First-principles data

[DFT-PBE] SrPbZrTiO6 (space group Pmm2): cell volume (10 atoms) = 138.9 Å³, volume per atom = 13.89 Å³
[TPSS] orthorhombic Ge2 Si2 Ta1 Ti1 (space group F222, no. 22): cell volume V = 360.0 Å³, number of formula units Z = 4